Computed values

| crystal | symmetry | functional | remark | formation enthalpy [eV per atom] |
|---|---|---|---|---|
| Cr₅MoSi₂ | P-4m2, #115 | HSE | - | 0.36 |
| WReS2Te2 | Cm | PET-OMat-S (machine-learned potential) | doubtful: it includes the strain energy of another functional's geometry | -0.29 |
| Au₃NaSnTe₄ | P-43m, #215 | MS1 | - | -0.07 |
| CrMgMn₃O₈ | Cm, #8 | r2SCAN+U | - | -2.15 |
| Nb4B3C2 | Cmcm | r²SCAN | - | -0.76 |
| In2TaBr8 | P-1 | r2SCAN+rVV10 | - | -0.92 |
| LaSbSc | I4/mmm, #139 | r²SCAN | - | -1.04 |
| CaCl₆Li₂Sr | R3, #146 | r2SCAN+rVV10 | - | -2.53 |
| BaCu₃Pt₂ | P6/mmm, #191 | HSE | - | -0.34 |
| InPb₁₁Sn₄Te₁₆ | Cm, #8 | HSEsol | - | -0.38 |
| CuRh₄ | R-3m, #166 | r²SCAN | - | 0.03 |
| CdF₆Pb | R-3, #148 | SevenNet-l3i5 (machine-learned potential) | - | -2.09 |
| K2AgVS4 | Fddd | optB88-vdW | - | -1.06 |
| Al₂GaN₆Sc₃ | P-3m1, #164 | PET-OMAD-S (machine-learned potential) | - | -1.48 |
| GdHg | Pm-3m, #221 | r²SCAN | - | -0.55 |
| Al2TeO6 | P42/mnm | r²SCAN | - | -2.38 |